Computed values

Formula; Symmetry; Theory; Result
TiFe3N; Pm-3m; MACE-MPA-0 (machine-learned potential); "unit cell volume 53.74 Å³; number of atoms in the cell 5"
Bi1 Mg2 O6 P1; Pnma, No. 62; r2SCAN meta-GGA; "cell volume V 491.2 Å³; number of atoms in the cell 40"